First-principles data

Q: What does DFT-r2SCAN give for YO (space group R-3m)?
A: The heat capacity at constant volume (50 K) is 8.0 J/(mol K), the heat capacity at constant volume (100 K) is 21.0 J/(mol K), the heat capacity at constant volume (200 K) is 36.2 J/(mol K), the heat capacity at constant volume (298 K) is 42.6 J/(mol K), the heat capacity at constant volume (600 K) is 47.8 J/(mol K) and the heat capacity at constant volume (1000 K) is 49.2 J/(mol K).

Q: What does DFT-r2SCAN give for Ce2(CN2)N2 (space group P-3m1)?
A: The heat capacity at constant volume (50 K) is 21.7 J/(mol K), the heat capacity at constant volume (100 K) is 62.3 J/(mol K), the heat capacity at constant volume (200 K) is 107.8 J/(mol K), the heat capacity at constant volume (298 K) is 129.5 J/(mol K), the heat capacity at constant volume (600 K) is 154.7 J/(mol K) and the heat capacity at constant volume (1000 K) is 165.2 J/(mol K).

Task: estimate the DFT-r2SCAN result for Fe-W-B metallic glass (15 at.% W and 14 at.% B, balance Fe) (remark: a learned potential made the glass).
Answer: S_vib at T = 300 K 3.32 k_B per atom and zero-point energy 43.7 meV atom⁻¹

Q: What does DFT-r2SCAN give for In4Sn5 (space group C2/m)?
A: The E_coh per atom is 2.82 eV atom⁻¹, the total DOS at the Fermi energy is 0.41 per eV per atom, the bare electronic specific heat coefficient γ is 8.73 mJ/(mol K²), the ρ_calc is 7.15 g/cc and the formation energy E_f calculated with spin–orbit coupling (SOC) is 0.061 eV atom⁻¹.